DFT results

- CsMgCl3·6H2O (space group C2/c): r²SCAN field gradient Vzz (Cs) 1.22 ×10²¹ V/m², field gradient's asymmetry (Cs) 0.48, quadrupole coupling size (Cs) 0.101 MHz, highest NQR line (Cs) 0.021 MHz, field gradient Vzz (Mg) 0.34 ×10²¹ V/m², field gradient's asymmetry (Mg) 0.78
- C10H6Br2AgI4N2 (space group P-1), on the lattice of C10H6Br2CuI4N2: r²SCAN (remark: doubtful: a missing or small moment may come from starting with too little spin, or none) density of states within about 0.4 eV of the Fermi level 0.113 states/eV per atom
- C3 Mo4 Sn3 Ti2 (space group C2/c): r²SCAN calculated band gap 0.00 eV
- LaGaTeO6 (space group P-31c): r²SCAN electron density of states mass 0.60 m_e, effective density of conduction states at 300 K 1.2e+19 per cm³, distance to the next conduction band 0.43 eV, hole mass 4.1 m_e, hole density of states mass 11 m_e, effective density of valence states at 300 K 9.5e+20 per cm³